DFT results

With HSE06, we obtain for La₃BiO₆ (Ia3̄) a computed Eg of 3.51 eV.
Calculations on WMo₂Se₂Te₄ (P3m1) ((0001) biaxial strain, ε = +2%) with rVV10 yield a computed Eg of 0.29 eV.
Calculations on rocksalt vanadium carbide with HISS yield a computed Eg of 0.00 eV. When it is measured, the band gap is 0 eV (NaCl type, a metal, no gap).
With r²SCAN+rVV10, we obtain for C₁₆H₁₄CuN₈ (P2₁/c) a computed Eg of 1.73 eV.
Calculations on Na3Ca2TaO6 (C2/m) with HSE06 yield a computed Eg of 5.95 eV.
Calculations on RbLi₄NbO₅ (P1̄) with HSE06 yield a computed Eg of 5.57 eV.
Calculations on Lu₂SCl₄ (P1̄) with HSE06 yield a computed Eg of 4.62 eV.
With HSE06, we obtain for RbMnP (P4/nmm) a computed Eg of 1.94 eV.
Calculations on ordered Sr₂PI₀.₅Br₀.₅ (R3̄m) with r²SCAN+rVV10 yield a computed Eg of 1.80 eV.
Calculations on Pt4Se (P-421c) with HSEsol yield a computed Eg of 0.00 eV.
With mBEEF, we obtain for CsNaPdO₂ (C2/m) a computed Eg of 1.33 eV.
With HSE06, we obtain for US₂Cl₂ (C2/m) a computed Eg of 2.57 eV.
Calculations on ordered Hf₀.₅Zr₀.₅SnS₄ (C2/m) ((001) biaxial strain, ε = -1.2%) with HSE06@PBE yield a computed Eg of 1.16 eV.
With HSE03, we obtain for the (1 1 1) face of PuRh₃ (Pm3̄m) (9.1 Å thick) a computed Eg of 0.00 eV. Experimentally, bulk PuRh3 (AuCu3 type, Pm-3m) has a band gap of 0 eV (metallic, no gap).
Calculations on ordered Ba₀.₅Sr₀.₅In₂O₄ (P3̄1m) with MS2 yield a computed Eg of 1.44 eV.
With HSE06, we obtain for a chemically disordered alloy of Cu₂Cd₀.₅Zn₀.₅GeSe₄ (I4̄2m) a computed Eg of 0.84 eV.
Calculations on ordered Ba₂Al₀.₅In₀.₅SnAs (Pm) with TASK yield a computed Eg of 0.57 eV.
Calculations on BaCaMgP2 (Cmc21) with HSE06 yield a computed Eg of 1.44 eV.
Calculations on C₃₇H₂₈O₄ (I4̄) with r²SCAN+rVV10 yield a computed Eg of 3.56 eV.
Calculations on C₁₆H₁₄Cl₂Mo₂N₆O₅ (P1̄) with HSE06 yield a computed Eg of 2.96 eV.
With LDA, we obtain for CoPt (P3̄m1) a computed Eg of 0.00 eV. In the lab, CoPt (phase not stated) shows a band gap of 0 eV (metallic, no gap).
With r2SCAN, we obtain for Sc₂IrNi (Fm3̄m) a computed Eg of 0.00 eV.
Calculations on YbRu₂Si₂ (I4/mmm) with r2SCAN yield a computed Eg of 0.00 eV.
Calculations on Na₆I₅Br (C2/m) with r²SCAN+rVV10 yield a computed Eg of 4.38 eV.